* Sr4MnSn3O12 [Im-3m]: r2SCAN+U avg. spin mag. moment per Mn (own + induced) 3 μ_B
* tetragonal Mn$_2$VF$_6$ [P4$_2$/mnm, tetragonal]: r2SCAN+U avg. spin mag. moment per Mn (own + induced) 5 μ_B, avg. spin mag. moment per V (own + induced) 3 μ_B
* tetragonal RhPd$_4$Pt$_4$ [I4/mmm, tetragonal]: DFT-r2SCAN avg. spin mag. moment per Rh (own + induced) 1.08 μ_B, avg. spin mag. moment per Pd (own + induced) 0.44 μ_B, avg. spin mag. moment per Pt (own + induced) 0.46 μ_B
* tetragonal La$_2$YSn$_2$ [P4/mbm, tetragonal]: DFT-r2SCAN avg. spin mag. moment per La (own + induced) 0.17 μ_B, avg. spin mag. moment per Y (own + induced) 0.32 μ_B
* V2MoIn [P4/mmm]: DFT-r2SCAN avg. spin mag. moment per V (own + induced) 0.73 μ_B
* monoclinic Ca$_2$FeTa$_2$O$_8$ [C2/c, monoclinic]: r2SCAN+U avg. spin mag. moment per Fe (own + induced) 4 μ_B
* Ti2IrAu [P4/mmm]: DFT-r2SCAN avg. spin mag. moment per Ti (own + induced) 0.69 μ_B
* monoclinic Cs$_3$RbRh$_2$O$_6$ [C2/m, monoclinic]: r2SCAN+rVV10 avg. spin mag. moment per Rh (own + induced) 1 μ_B